Computed values

When Zn$_{3}$Ni$_{6}$V$_{2}$Ta (Cmmm) is calculated with DFT-r2SCAN, the unit cell volume is 287.9 Å³ and the number of formula units Z is 2.
We ran DFT-r2SCAN on RhF$_{3}$ (R-3c) and found that its unit cell volume (hexagonal axes) is 281.0 Å³ and its number of atoms in the cell is 24.
We ran DFT-r2SCAN on Ag2Se (I4/mmm) and found that its unit cell volume is 130.5 Å³, its number of atoms in the cell is 6 and its volume per atom is 21.75 Å³.
When Cu$_{2}$Y$_{3}$Si$_{4}$ (P-62m) is calculated with DFT-r2SCAN, the unit cell volume is 168.6 Å³ and the number of formula units Z is 1.
When La$_{8}$Te$_{2}$S$_{2}$I$_{5}$ (P-3m1) is calculated with r2SCAN+rVV10, the unit cell volume is 559.0 Å³ and the number of formula units Z is 1.
When LuHgSn (F-43m) is calculated with DFT-PBE, the unit cell volume (12 atoms) is 330.1 Å³.
When CuNa$_{2}$F$_{4}$ (P2$_{1}$/c) is calculated with DFT-r2SCAN, the unit cell volume is 168.1 Å³ and the number of atoms in the cell is 14.
We ran PET-OMat-S (machine-learned potential) on ordered InP$_{0.25}$As$_{0.75}$ (P-4m2) and found that its unit cell volume (8 atoms) is 230.6 Å³ and its volume per atom is 28.83 Å³.
When Ag2FeSiSe4 (Pmn21) is calculated with DFT-r2SCAN, the unit cell volume is 385.9 Å³ and the number of atoms in the cell is 16.
When RhIr$_{3}$ (I4/mmm) is calculated with DFT-PBEsol, the unit cell volume is 222.4 Å³ and the number of atoms in the cell is 16.
We ran DFT-r2SCAN on MgLi$_{2}$O$_{2}$ (I-42d) and found that its unit cell volume is 205.6 Å³ and its number of formula units Z is 4.
When monoclinic GaAlIn4P2As4 (Cm) is calculated with PET-MAD-S 1.6+D3(BJ) (machine-learned potential), the unit cell volume (Z = 2) is 606.3 Å³.